Simulation summary

crystal  space group  functional  result
Nb2NiSi2  Immm  HISS  unit cell volume 138.6 Å³; number of atoms in the cell 10; volume per atom 13.86 Å³
InAlTeS2  Cmc21  HSE06+D3  volume of the unit cell 485.2 Å³; number of formula units Z 4
tetragonal Al3Au  I4/mmm, tetragonal  GGA-PBEsol  conventional cell volume 130.3 Å³; number of formula units Z 2
SnSSe  P3m1  LDA  unit-cell volume 139.1 Å³; number of formula units Z 2; volume per atom 23.18 Å³
orthorhombic Cu2CdSnSe3Te  Ama2, orthorhombic  PET-OMAD-S (machine-learned potential)  unit-cell volume (Z = 4) 810.4 Å³
Ba2Ir  P63mc  HSE12  unit cell volume (6 atoms) 269.9 Å³
Tl3CrCl5  P4/mbm  r2SCAN+U+rVV10  unit cell volume (Z = 2) 498.8 Å³
KCdI3  Pm-3m  GGA-PBEsol  volume of the unit cell (Z = 1) 202.0 Å³; volume per atom 40.41 Å³
cubic MgAgSb  F-43m, cubic  GGA-PBEsol  conventional cell volume 270.8 Å³; number of atoms in the cell 12
MnFe2PdCo2  P4mm  GGA-PBEsol  unit cell volume 71.86 Å³; number of atoms in the cell 6
Hf2GeSiO8  I-4  SevenNet-l3i5+D3(BJ) (machine-learned potential)  unit cell volume (24 atoms) 241.5 Å³
LiGaS2  I-42d  r2SCAN+rVV10  unit-cell volume 315.2 Å³; number of atoms in the cell 16; volume per atom 19.70 Å³
Mg6Ti8N7  P-3m1  r²SCAN  cell volume (Z = 1) 276.2 Å³; volume per atom 13.15 Å³
low-cristobalite AlPO4  C222_1, orthorhombic  r²SCAN  conventional cell volume 351.8 Å³; number of atoms in the cell 24; volume per atom 14.66 Å³
triclinic HfSe(P2Se6)  P1, triclinic  r2SCAN+rVV10  unit-cell volume (Z = 6) 1652 Å³
orthorhombic TaPbSe2  Cmcm, orthorhombic  MACE-MPA-0 (machine-learned potential)  unit cell volume 399.4 Å³; number of formula units Z 4
orthorhombic W2Ru2Cu3Ni  Fmmm, orthorhombic  MACE-MPA-0 (machine-learned potential)  conventional cell volume 424.7 Å³; number of formula units Z 4; volume per atom 13.27 Å³
monoclinic TlGeTe2  C2/m, monoclinic  r2SCAN+rVV10  unit cell volume (16 atoms) 554.2 Å³
α-CaF2  -  r²SCAN  unit cell volume 160.9 Å³; number of formula units Z 4
rhombohedral LiAsO3  R-3c, rhombohedral  MACE-MPA-0 (machine-learned potential)  unit-cell volume (hexagonal axes, 30 atoms) 351.0 Å³
cubic SrCaAuSb  F-43m, cubic  r²SCAN  unit cell volume 457.0 Å³; number of formula units Z 4
triclinic Pb3W2Tc2O13  P1, triclinic  r2SCAN+U  unit cell volume 294.4 Å³; number of formula units Z 1; volume per atom 14.72 Å³
orthorhombic CePt  Cmcm, orthorhombic  GGA-PBE  unit cell volume 189.5 Å³; number of formula units Z 4; volume per atom 23.69 Å³
rhombohedral Nb8CuNi3Ag12  R-3m, rhombohedral  r²SCAN  unit cell volume (hexagonal axes, 72 atoms) 1206 Å³
rhombohedral Cd4SnSe2Te3  R-3m, rhombohedral  PET-OMat-S (machine-learned potential)  unit cell volume (hexagonal axes) 827.7 Å³; number of atoms in the cell 30
rocksalt TaC  -  AM05  unit cell volume 87.22 Å³; number of atoms in the cell 8; volume per atom 10.90 Å³
rhombohedral Ba2Pt6SiAs  R-3m, rhombohedral  r²SCAN  volume of the unit cell (hexagonal axes) 638.4 Å³; number of formula units Z 3
orthorhombic YFeSn3  Cmmm, orthorhombic  r²SCAN  cell volume (Z = 4) 482.0 Å³
tetragonal RhCuSn3  I4mm, tetragonal  PET-OMat-S (machine-learned potential)  cell volume (10 atoms) 203.7 Å³; volume per atom 20.37 Å³
β-Li3TaO4  C2/c  r²SCAN  conventional cell volume 595.2 Å³; number of formula units Z 8
hexagonal LaRh2Sn  P6_3/mmc, hexagonal  r²SCAN  volume of the conventional unit cell 169.1 Å³; number of formula units Z 2
orthorhombic YBr3  Pmmn, orthorhombic  SevenNet-l3i5 (machine-learned potential)  unit-cell volume (Z = 2) 317.0 Å³; volume per atom 39.63 Å³